| compound | space group | functional | result | measured |
|---|---|---|---|---|
| SrCrO₄ | I4₁/amd | HSE06 hybrid DFT | calculated least direct gap 3.86 eV; calculated band gap with spin-orbit coupling 3.86 eV | SrCrO4 (P21/c): band gap 2.44 eV |
| CuMn(PO₄)₂ | P1 | HSE06 hybrid DFT | calculated least direct gap 1.22 eV | - |